Computed values

a-Ge0.9Al0.1O1.95 on 4H-SiC by r²SCAN with hybrid band edges (remark: a learned potential made the glass; this method failed a lab check: barrier for electrons) => conduction band offset (Ge0.9Al0.1O1.95 relative to 4H-SiC) 0.065 eV
ScRh3 on 4H-SiC(000-1) by r²SCAN with HSE06 band edges (remark: this method failed its lab check) => electron injection barrier 1.01 eV, hole injection barrier 2.13 eV